DFT results

GGA-PBEsol run on monoclinic SiGe3 (Cm) finished: volume of the unit cell (16 atoms) = 370.1 Å³
r²SCAN run on cubic LuRa2PoO6 (Fm-3m) finished: volume of the unit cell = 657.2 Å³, number of atoms in the cell = 40, volume per atom = 16.43 Å³
PET-MAD-S 1.6 (machine-learned potential) run on NiAs-type SnPt finished: volume of the unit cell (4 atoms) = 81.05 Å³
PBEsol+U run on cubic NiUBa2O6 (Fm-3m) finished: volume of the unit cell = 563.8 Å³, number of formula units Z = 4, volume per atom = 14.09 Å³
r2SCAN+rVV10 run on tetragonal Sn4In8Cd3OsAs16 (I-4m2) finished: volume of the unit cell (64 atoms) = 1775 Å³, volume per atom = 27.74 Å³
RPBE run on rhombohedral TaTiC (R3m) finished: volume of the unit cell (hexagonal axes) = 125.1 Å³, number of atoms in the cell = 9, volume per atom = 13.90 Å³
r²SCAN run on triclinic TiFe2O5 (P-1) finished: volume of the unit cell = 363.8 Å³, number of atoms in the cell = 32
r²SCAN run on orthorhombic TaLa3O7 (C2221) finished: volume of the unit cell = 670.4 Å³, number of formula units Z = 4, volume per atom = 15.24 Å³